Computed values

Q: What does r²SCAN+rVV10 give for tetragonal SnO(001) deposited on trigonal Ag₂BaS₂(0001)?
A: The work of separation is 0.63 J/m², the shortest distance across is 2.69 Å and the interface dipole is -0.80 eV.

Q: What does DFT-LDA give for Hf₂ZnAl (Pmmm, no. 47)?
A: The density of states within about 0.2 eV of the Fermi level is 0.667 states/eV per atom and the mean Fermi velocity is 3.704 10⁵ m/s.

Q: What does r²SCAN give for Gd3AlVS7 (P63)?
A: The nearest neighbours (Al–S) is 2.23 Å, the nearest neighbours (V–S) is 2.50 Å and the nearest neighbours (Gd–S) is 2.78 Å.

Q: What does r²SCAN+rVV10 give for C₁₅H₁₂N₄O₂ (P1̄, no. 2)?
A: The energy above hull is 304 meV/atom, the cohesive energy is 5.14 eV/atom and the density is 1.54 g/cm³.

When Mg0.5Fe0.5Ti2O5 (alloy, pseudobrookite, Cmcm) is measured, the density is 3.904 g/cm³ (X-ray).
Task: estimate the r²SCAN+U result for MgFeTi4O10 (Amm2).
Answer: shear modulus 72.2 GPa, Young's modulus 191 GPa, Poisson ratio 0.32, density 3.89 g/cm³, hydrostatic bulk modulus 179 GPa and universal anisotropy index 0.22

Task: estimate the r²SCAN result for a neutral cobalt vacancy in InCoTiS₃ (P2₁/m, no. 11) (36-atom supercell, referenced to the pure elements).
Answer: defect formation energy 0.4 eV

Q: What does r²SCAN give for GdNiGe2 (Cmcm)?
A: The nearest neighbours (Ni–Ge) is 2.30 Å and the nearest neighbours (Gd–Ge) is 3.13 Å.

Task: estimate the r²SCAN result for Y2AlTe (Cmcm).
Answer: volume 27 Å³/atom

Q: What does r²SCAN+rVV10 with HSE06 band edges give for cubic ZnGa₂O₄(100) deposited on cubic PbSe(100)?
A: The valence offset (film less substrate) is -3.36 eV.

Task: estimate the r²SCAN result for the (101) surface of Ba2IrO4 (I41/acd) (ending in O over BaO and Ir).
Answer: surface energy 0.8 J/m2

Task: estimate the r²SCAN result for Ta2Au (Fmmm) (on the lattice of Ta2Pd) (remark: without LO-TO splitting).
Answer: top optical phonon 200 cm-1

Task: estimate the r²SCAN+U+rVV10 result for Fr₂Fe₂Cl₇ (Cm, no. 8).
Answer: energy above hull 103 meV/atom, density 3.48 g/cm³ and formation energy with spin-orbit coupling -1.511 eV/atom

Task: estimate the r²SCAN+rVV10 result for C₁₆H₁₈RuS₂ (P1̄, no. 2).
Answer: mean Bader basin volume (Ru) 14.6 Å³, mean Bader basin volume (C) 9.9 Å³, mean Bader basin volume (H) 6.6 Å³ and mean Bader basin volume (S) 25.0 Å³

Q: What does r²SCAN+U give for Ce₃TiO₇ (Cmcm, no. 63)?
A: The magnetisation is 0.15 T and the spin polarisation at Fermi level is 100 %.

Q: What does r²SCAN with spin–orbit coupling give for positive charge carriers (holes) in MgNb₂O₆ (magnesium metaniobate) (P4₂/mnm, no. 136)?
A: The Seebeck coefficient at 300 K (doping 1e+18 per cm³) is 578 μV/K, the Seebeck coefficient at 300 K (doping 1e+19 per cm³) is 381 μV/K, the Seebeck coefficient at 300 K (doping 1e+20 per cm³) is 193 μV/K and the Seebeck coefficient at 300 K (doping 1e+21 per cm³) is 54 μV/K.

Task: estimate the HSE result for interstitial H in ZrCuSiAs-type LaZnAsO (P4/nmm).
Answer: transition level above valence band (+1/-1) 0.82 eV and transition level below conduction band (+1/-1) 0.48 eV

Task: estimate the r²SCAN+U result for MnZr2TaO8 (C2/m) (at 300 K).
Answer: lattice thermal conductivity within one 100 nm grain (a) 5.1 W/(m K), lattice thermal conductivity within one 100 nm grain (b) 5.0 W/(m K) and lattice thermal conductivity within one 100 nm grain (c) 5.7 W/(m K)

Task: estimate the r²SCAN result for ScTi₂Co₃ (P4/mmm, no. 123).
Answer: bulk modulus 141 GPa

Task: estimate the r²SCAN result for Sc3Y2Ga2N7 (R3m) (on the lattice of Sc3In2Ga2N7).
Answer: calculated smallest direct gap 1.349 eV

Q: What does r²SCAN+D3(BJ) give for KInP₂S₇ (C2, no. 5) (at 2 GPa) (remark: doubtful)?
A: The hole mass (harmonic mean over directions) is 1.193 m_e.

Q: What does r²SCAN+rVV10 give for the (0001) surface of La3TiSb5 (P63/mcm) (ending in half a plane of TiSb2 over La3Sb3)?
A: The work function is 3.7 eV.

Task: estimate the r²SCAN result for perovskite CaTcO₃.
Answer: nearest neighbours (Tc–O) 2.00 Å and nearest neighbours (Ca–O) 2.31 Å

Q: What does r²SCAN+rVV10 give for fcc Ag(100) deposited on tetragonal BaMoO₄(101), lattice match 3 (remark: this method failed a lab check: work of separation)?
A: The work of separation is 0.466 J/m².

Task: estimate the r²SCAN+rVV10 result for rhombohedral YOF(0001) deposited on tetragonal Ca₄Sb₂O(001).
Answer: work of separation 0.576 J/m², shortest distance across 2.32 Å and interface dipole -0.832 eV